Ba3Mg3SbAs2H3 [R3]
functional: DFT-PBEsol
volume of the conventional unit cell (hexagonal axes, Z = 3): 808.9 Å³

Rh3CuIn4 [P4/mmm]
functional: MACE-MPA-0 (machine-learned potential)
unit-cell volume (8 atoms): 135.9 Å³

Sr3CuVO6 [R-3c]
functional: PBE+U
unit cell volume (hexagonal axes): 906.8 Å³
number of atoms in the cell: 66
volume per atom: 13.74 Å³

Co3BeSi4 [C2/m]
functional: DFT-PBEsol
unit-cell volume (Z = 4): 369.9 Å³

LaYRhNi [Amm2]
functional: PET-OMat-S (machine-learned potential)
unit cell volume (8 atoms): 176.2 Å³

SiO2 (silica) [Cc]
functional: DFT-r2SCAN
cell volume V: 361.3 Å³
number of atoms in the cell: 24
volume per atom: 15.05 Å³

CaCu2As2 [P-3m1]
functional: PET-OMAD-S (machine-learned potential)
unit cell volume: 92.91 Å³
number of formula units Z: 1

Tl3Ga3Se4Te2 [Cm]
functional: r²SCAN+D3(BJ)
cell volume V: 714.5 Å³
number of atoms in the cell: 24

CTe2 (carbon ditelluride) [Pa-3]
functional: rVV10
unit cell volume: 417.6 Å³
number of atoms in the cell: 12
volume per atom: 34.80 Å³

BF3 [Cmc21]
functional: r²SCAN+rVV10
unit-cell volume (Z = 4): 193.3 Å³
volume per atom: 12.08 Å³

PtPd5Ag4 [P4/mmm]
functional: DFT-PBEsol
unit cell volume (10 atoms): 153.5 Å³

Ca4Pd4ZnCd [C2/m]
functional: DFT-r2SCAN
unit cell volume: 438.7 Å³
number of formula units Z: 2